{"formula": "Mn14FeAl", "sg": "Amm2", "xc": "DFT-r2SCAN", "remark": "another spin order may be lower", "total spin moment [μB per formula unit]": 54.39}
{"formula": "NiSnO₃", "sg": "R3c, no. 161", "xc": "r2SCAN+U", "net moment [μB/formula unit]": 0.00}